Simulation summary

According to a learned potential, quasi-harmonic to first order, on a structure that the potential relaxed and DFT didn't, Mg$_4$Rh$_6$AlP$_6$ (space group Im$\bar{3}$m) has a mean linear thermal expansivity at 300 K calculated with a machine-learned force field (MLFF) of 9.6 10⁻⁶/K, a mean α$_L$ (ML potential, 300–1000 K) of 10.4 10⁻⁶/K, a Grüneisen parameter γ at 300 K (MLIP) of 1.67, a thermal pressure coefficient αK_T at 300 K (MLIP) of 4.26 MPa/K, an a-axis CTE at 300 K (MLIP) of 9.6 10⁻⁶/K and a linear thermal expansion coefficient along the b axis at 300 K from a machine-learned potential of 9.6 10⁻⁶/K.
At the TPSS level, rocksalt ZrC shows a DOS within ~0.2 eV of E$_F$ of 0.153 states/eV per atom and an average band velocity magnitude at E$_F$ of 5.686 10⁵ m/s.
At the r2SCAN level, SrMgGe$_2$O$_6$ (space group C2/c) shows a total magnetic moment per atom of 0.00 μ_B/atom.
According to PBE, c-BN (+1% isotropic strain within the (111) plane) has a directionally averaged hole effective mass (harmonic mean) of 0.522 m₀, a strain energy E$_s$ of 3.707 meV/atom and a mean in-plane normal stress in the tension-positive convention of 9.744 GPa.